Simulation summary

Compound, Space group, Theory, Result
lutetium bismuth oxide (LuBi₃O₆), R3̄, HSE06, Young's modulus in HSE06 87 GPa; shear modulus 35.5 GPa; bulk modulus in HSE06 54 GPa
Ru5Rh3, Pmm2, r²SCAN, reflectance (450 nm) 72 %; reflectance (550 nm) 72 %; reflectance (633 nm) 72 %; reflectance (650 nm) 72 %